Computed values

r2SCAN meta-GGA gives O7 Si2 Zn3 (P2$_{1}$) a volume of the unit cell (Z = 4) of 581.8 Å³ and a volume per atom of 12.12 Å³.

SevenNet-0+D3(BJ) (machine-learned potential) predicts that reidite (ZrSiO4) (I41/a) has a volume of the unit cell (24 atoms) of 239.1 Å³.